First-principles data

Crystal	Space group	System	Method	Sommerfeld parameter γ [mJ/(mol K²)]
Ru2CoSi (ruthenium cobalt silicide)	F-43m	using the Fe2CoSi cell parameters	PBEsol+DMFT	42.88
AuNiTe2	R-3m	on the lattice of AgNiTe2	PBEsol+DMFT	7.192
Ta-Co-Ti compound TaCo6Ti5	Cmmm	-	PBEsol+DMFT	64.72
Ag2V3S6Te	P-62m	(10-10) surface, slab thickness = 9.4 Å	PBEsol+DMFT	23.16